Calculated properties

Within PBE+D3(BJ), Al3B4N8Y (space group #25) is found to have a unit-cell volume (Z = 1) of 168.7 Å³ and a volume per atom of 10.55 Å³.